DFT results

formula & symmetry & theory & result \\
\hline
rhombohedral CuAg₃F₈ & R-3m & DFT-r2SCAN & 11 component of the elastic stiffness tensor in Voigt notation 131 GPa; 12 component of the elastic stiffness tensor in Voigt notation 82.2 GPa; 13 component of the elastic stiffness tensor in Voigt notation 69.8 GPa; 33 component of the elastic stiffness tensor in Voigt notation 189 GPa; 44 component of the elastic stiffness tensor in Voigt notation 19.8 GPa; 14 component of the elastic stiffness tensor in Voigt notation 6.9 GPa \\
cubic PtRuHfMg & F-43m & DFT-r2SCAN & 11 component of the elastic stiffness tensor in Voigt notation 294 GPa; 12 component of the elastic stiffness tensor in Voigt notation 122 GPa; 44 component of the elastic stiffness tensor in Voigt notation 94.2 GPa \\
SmNiGe3 & Cmmm & DFT-r2SCAN & 44 component of the elastic stiffness tensor in Voigt notation 66.0 GPa; 55 component of the elastic stiffness tensor in Voigt notation 63.2 GPa; 66 component of the elastic stiffness tensor in Voigt notation 77.9 GPa \\
orthorhombic perovskite CoNaF₃ & - & r2SCAN+U & 11 component of the elastic stiffness tensor in Voigt notation 139 GPa; 12 component of the elastic stiffness tensor in Voigt notation 49.0 GPa; 13 component of the elastic stiffness tensor in Voigt notation 65.0 GPa; 22 component of the elastic stiffness tensor in Voigt notation 129 GPa; 23 component of the elastic stiffness tensor in Voigt notation 43.1 GPa; 33 component of the elastic stiffness tensor in Voigt notation 111 GPa \\
hexagonal Ga₂Mg & P6/mmm & DFT-r2SCAN & 11 component of the elastic stiffness tensor in Voigt notation 79.7 GPa; 12 component of the elastic stiffness tensor in Voigt notation 61.4 GPa; 13 component of the elastic stiffness tensor in Voigt notation 44.7 GPa; 33 component of the elastic stiffness tensor in Voigt notation 76.1 GPa; 44 component of the elastic stiffness tensor in Voigt notation 16.9 GPa \\
rhombohedral IrCdSr₃O₆ & R-3c & DFT-r2SCAN & 11 component of the elastic stiffness tensor in Voigt notation 175 GPa; 12 component of the elastic stiffness tensor in Voigt notation 88.2 GPa; 13 component of the elastic stiffness tensor in Voigt notation 72.8 GPa; 33 component of the elastic stiffness tensor in Voigt notation 230 GPa; 44 component of the elastic stiffness tensor in Voigt notation 40.8 GPa; 14 component of the elastic stiffness tensor in Voigt notation -3.8 GPa \\
rhombohedral AgCuPt₂ & R-3m & DFT-r2SCAN & 11 component of the elastic stiffness tensor in Voigt notation 338 GPa; 12 component of the elastic stiffness tensor in Voigt notation 141 GPa; 13 component of the elastic stiffness tensor in Voigt notation 130 GPa; 33 component of the elastic stiffness tensor in Voigt notation 294 GPa; 44 component of the elastic stiffness tensor in Voigt notation 43.0 GPa; 14 component of the elastic stiffness tensor in Voigt notation 18.1 GPa \\
monoclinic Ti₂BaF₁₀ & C2/c & DFT-r2SCAN & 11 component of the elastic stiffness tensor in Voigt notation 67.5 GPa; 12 component of the elastic stiffness tensor in Voigt notation 41.6 GPa; 13 component of the elastic stiffness tensor in Voigt notation 48.0 GPa; 22 component of the elastic stiffness tensor in Voigt notation 84.4 GPa; 23 component of the elastic stiffness tensor in Voigt notation 40.9 GPa; 33 component of the elastic stiffness tensor in Voigt notation 63.3 GPa \\
YO2 & P-1 & DFT-r2SCAN & 44 component of the elastic stiffness tensor in Voigt notation 75.5 GPa; 55 component of the elastic stiffness tensor in Voigt notation 69.5 GPa; 66 component of the elastic stiffness tensor in Voigt notation 35.1 GPa; 14 component of the elastic stiffness tensor in Voigt notation -5.8 GPa; 15 component of the elastic stiffness tensor in Voigt notation 4.9 GPa; 16 component of the elastic stiffness tensor in Voigt notation 15.1 GPa \\
Zn3InAlSe6 & R3 & r2SCAN+rVV10 and r2SCAN & 15 component of the elastic stiffness tensor in Voigt notation -0.1 GPa \\
orthorhombic TcCuO₄ & Cmcm & DFT-r2SCAN & 44 component of the elastic stiffness tensor in Voigt notation 32.2 GPa; 55 component of the elastic stiffness tensor in Voigt notation 9.9 GPa; 66 component of the elastic stiffness tensor in Voigt notation 21.8 GPa \\
orthorhombic Sc₄B₃C₄ & Cmmm & DFT-r2SCAN & 11 component of the elastic stiffness tensor in Voigt notation 342 GPa; 12 component of the elastic stiffness tensor in Voigt notation 59.6 GPa; 13 component of the elastic stiffness tensor in Voigt notation 88.4 GPa; 22 component of the elastic stiffness tensor in Voigt notation 308 GPa; 23 component of the elastic stiffness tensor in Voigt notation 61.3 GPa; 33 component of the elastic stiffness tensor in Voigt notation 308 GPa \\